{"compound": "Ge3S2Se3Sn2", "space_group": "R3m, rhombohedral", "method": "PET-MAD-S 1.6 (machine-learned potential)", "unit-cell volume (hexagonal axes) [Å³]": 742.2, "number of formula units Z": 3}
{"compound": "La4Lu", "space_group": "I4/m", "method": "r2SCAN", "unit-cell volume (Z = 2) [Å³]": 359.3}